Calculated properties

With DFT (r2SCAN), we obtain for AlGaNd$_{2}$O$_{6}$(010) surface in P2$_{1}$/c a surface energy per unit area of 1.56 J/m2.
Calculations on NiGa2Al6 in Immm with DFT (r2SCAN) yield an interband ε$_{2}$ averaged over 800–2500 nm of 20.
With DFT (r2SCAN), we obtain for Bi$_{2}$RuZr$_{3}$Sc$_{3}$ in P$\bar{6}$2m a number of 3d electrons per scandium atom in filled states of 1.8, an occupied Sc 3d band center relative to the Fermi level of -1.42 eV, a number of 4d electrons per zirconium atom in filled states of 3.1, an occupied Zr 4d band center relative to the Fermi level of -1.73 eV, a number of 4d electrons per ruthenium atom in filled states of 7.3 and an occupied Ru 4d band center relative to the Fermi level of -2.69 eV.
Calculations on ZnCdS$_{2}$ in P3m1 with MACE-MPA-0 (machine-learned potential) yield a cell volume per atom of 23.1 Å³/atom.
Calculations on pseudobrookite-type TiSc$_{2}$O$_{5}$(110) surface with DFT (r2SCAN) yield a surface energy per unit area of 0.88 J/m2.
Calculations on Bi$_{17}$Sc$_{6}$O$_{36}$B in P1 with r2SCANh yield a formation energy of -1.89 eV atom⁻¹.
With DFT (LDA), we obtain for CuGaBr4 in C2 a cell volume per atom of 26.2 Å³/atom.
Calculations on Ga$_{2}$Cr$_{3}$TaC$_{2}$ in P3m1 with DFT (r2SCAN) yield a zz component of the Ta electric-field-gradient tensor in its principal axis system of 9.76 ×10²¹ V/m², an electric field gradient asymmetry η at the tantalum nucleus of 0.00, an absolute value of the nuclear quadrupole coupling constant of tantalum of 748 MHz and a highest-frequency Ta NQR line of 160 MHz.
Calculations on a vanadium atom occupying a Ti lattice site in Ti$_{3}$Y$_{4}$GeO$_{14}$ in R$\bar{3}$m with r2SCAN with HSE06 band edges yield an emission bandwidth at room temperature for hole capture by a center of charge 0 of 0.62 eV.
Calculations on Sn$_{2}$La in Cmmm with DFT (r2SCAN) yield a plasma frequency of 3.98 eV, a root-mean-square Fermi velocity of 6.15 ×10⁵ m/s, a ρ·λ of 20.6 ×10⁻¹⁶ Ω m², a ħω_p,min of 3.22 eV, a maximum plasma frequency of 4.54 eV and a resistivity scaling figure of merit ρλ for the best axis of 15.8 ×10⁻¹⁶ Ω m².
Calculations on Sc$_{2}$CH$_{2}$ in P$\bar{3}$m1 with DFT (r2SCAN) yield a Re ε$_{r}$ at 633 nm wavelength of 11 and an imaginary part of the dielectric constant at a wavelength of 633 nm of 8.4.
With r2SCAN + SOC, we obtain for mobile holes (h⁺) in HgCu$_{2}$GeTeSe$_{3}$ in Cm (remark: The undoped crystal's own electrons and holes change the coefficient by 10 μV/K or more up to 10¹⁹ per cm³ at 300 K, up to 10²⁰ at 600 K and up to 10²⁰ at 900 K, and the second set's often at heavier doping and lower temperature too. Those values, of which some even have their sign reversed, hang on the overlap, and on giving electrons and holes the same relaxation time. r2SCAN can close a real gap. HSE06 gives these bands a gap of 0.38 eV) a thermoelectric power at 900 K and a carrier density of 1e+18 cm⁻³ of -53 uV/K, a thermoelectric power at 900 K and a carrier density of 1e+19 cm⁻³ of -40 uV/K, a thermoelectric power at 900 K and a carrier density of 1e+20 cm⁻³ of 89 uV/K and a thermoelectric power at 900 K and a carrier density of 1e+21 cm⁻³ of 137 uV/K.
With r2SCAN+U, we obtain for RuNiCaO$_{6}$ in C2 an on-site magnetic moment m_Ni of 0.08 μB and an on-site magnetic moment m_Ru of 0.97 μB.
Calculations on half-Heusler PbNiHf with r2SCAN shifted to the HSE06 gap + SOC yield a n$_{∞}$ of 4.51, a high-frequency dielectric constant ε$_{∞}$ of 20.3, a real refractive index (589 nm) of 4.87, a photon energy hν at the 1 per micron onset of direct absorption of 1.08 eV, a theoretical absorption threshold measured from the band-gap energy of 0.82 eV and a photon energy hν at the 10 per micron onset of direct absorption of 1.34 eV.
With r2SCAN+rVV10 and r2SCAN, we obtain for W3MoTe8 in P-6m2 a piezoelectric stress coefficient e$_{33}$ maximized over crystal orientation of 0.05 C/m², a maximum longitudinal piezoelectric strain constant of 0.4 pC/N, a largest shear piezoelectric modulus d of 0.9 pC/N, an absolute value of the hydrostatic piezoelectric modulus d$_{h}$ of 0.0 pC/N, an effective g$_{33}$ along the optimum direction of 2.6 mV m/N and a (k_t²)_max of 0.0 %.
With DFT-PBEsol, we obtain for Hg$_{3}$BeS$_{4}$ in I$\bar{4}$2m a bulk modulus B of 68 GPa.
With r2SCAN with HSE06 band edges, we obtain for a Co atom occupying a Ba lattice site in rhombohedral barium titanate an E$_{c}$ − ε(+1/+2) of 2.59 eV, an ε(0/+1) − E$_{v}$ of 1.53 eV, an E$_{c}$ − ε(0/+1) of 2.43 eV, an ε(-1/0) − E$_{v}$ of 3.38 eV and an E$_{c}$ − ε(-1/0) of 0.58 eV.
With DFT-PBEsol, we obtain for B$_{3}$AlP$_{3}$As in Amm2 a lowest ω$_{opt}$(Γ) (< 0 if imaginary) of 54.50 1/cm.
With DFT (r2SCAN), we obtain for Yb$_{2}$CuS$_{2}$O$_{14}$Te$_{2}$ in P$\bar{1}$ a formation energy of -1.86 eV atom⁻¹.
Calculations on ZrHfGe$_{2}$O$_{8}$ in I$\bar{4}$m2 with r2SCAN + SOC yield a SOC-induced valence-band spin splitting of 0.00 meV and a spin splitting Δ$_{CB}$ of 0.00 meV.
Calculations on CsRbBr2F2 in I4mm (at 2 GPa) with DFT (r2SCAN) yield a lowest ω$_{opt}$(Γ) (< 0 if imaginary) of 31.99 1/cm, an average electronic part of the relative permittivity of 2.848, a directionally averaged long-wavelength refractive index of 1.688 and a birefringence (n$_{e}$ − n$_{o}$) of 0.406.
With hybrid DFT (HSE06), we obtain for a Si atom occupying a Ga lattice site adjacent to an O atom occupying an As lattice site in gallium arsenide (GaAs) a binding energy for (O$_\text{As}$–Si$_\text{Ga}$)$^{+2}$ formed from O$_\text{As}^{+1}$ + Si$_\text{Ga}^{+1}$ (positive if bound) of 0.17 eV.
With HSE06 + SOC, we obtain for Ag$_{2}$TeS in Cmc2$_{1}$ a Seebeck coefficient S$_{a}$ of the undoped material at room temperature of 19 uV/K, a Seebeck coefficient S$_{a}$ of the undoped material at 600 K of 22 uV/K, a Seebeck coefficient S$_{a}$ of the undoped material at 900 K of 22 uV/K, a b-axis Seebeck coefficient α$_{b}$ (undoped, T = 300 K) of -36 uV/K, a b-axis Seebeck coefficient α$_{b}$ (undoped, T = 600 K) of -56 uV/K and a b-axis Seebeck coefficient α$_{b}$ (undoped, T = 900 K) of -65 uV/K.
Calculations on InY$_{3}$ in P4/mmm with rMS-RPBEl yield a cell volume per atom of 30.7 Å³/atom.